{"formula": "potassium gold bismuth antimonide (K₄Au₂BiSb)", "sg": "Amm2", "xc": "r2SCAN+rVV10", "Sb quadrupolar coupling constant C_Q (absolute value) [MHz]": 203, "highest-frequency Sb NQR line [MHz]": 60.6}
{"formula": "barium iridium germanide (BaIrGe)", "sg": "P4/nmm", "case": "-3% biaxial strain in the (001) plane", "xc": "HSE06 hybrid DFT", "theoretical energy band gap [eV]": 0.00}
{"formula": "zirconium rhodium silicide (Zr₂Rh₃Si)", "sg": "R3̄m", "xc": "r2SCAN meta-GGA", "spectral width of the indefinite-permittivity range [eV]": 0.00, "⟨ε_2^inter⟩ (800–2500 nm)": 39}
{"formula": "PtCaGe₂Si", "sg": "I4mm", "xc": "r2SCAN meta-GGA", "volume-normalised absorption cross-section of a small spherical particle in water over 400–700 nm [μm²/μm³]": 14, "volume-normalised absorption cross-section of a small spherical particle in water over 700–1350 nm [μm²/μm³]": 5.3}
{"formula": "K2Co(OH)6", "sg": "R-3", "xc": "HSE06 hybrid DFT", "theoretical energy band gap [eV]": 3.50}
{"formula": "La-Ru-In compound La₅Ru₂In", "sg": "I4/mcm", "xc": "r2SCAN meta-GGA", "average Bader charge of La [e]": 1.04, "average Bader charge of Ru [e]": -1.70, "average Bader charge of In [e]": -1.79}
{"formula": "Mg-Ag-Zn compound MgAgZn₂", "sg": "Pmmn", "xc": "r2SCAN meta-GGA", "theoretical energy band gap [eV]": 0.00}
{"formula": "rubidium gold silicide (RbAu₃Si)", "sg": "R3m", "case": "+1% biaxial strain in the (11-20) plane", "xc": "N12", "remark": "without LO-TO splitting", "maximum zone-center phonon frequency (no LO-TO splitting) [cm⁻¹]": 285}